Crystal  Symmetry  Functional  Result
Ti2NbP  Cmcm, no. 63  rev-vdW-DF2  unit cell volume (Z = 4) 248.2 Å³
PdAl2  Fm-3m, no. 225  LDA  unit cell volume (Z = 4) 199.1 Å³; volume per atom 16.59 Å³
Nb2H3  Fdd2, no. 43  r2SCAN  volume of the unit cell 351.2 Å³; number of formula units Z 8
Mg2ScAl3O8  R-3m, no. 166  MACE-MPA-0 (machine-learned potential)  cell volume (hexagonal axes) 434.5 Å³; number of atoms in the cell 42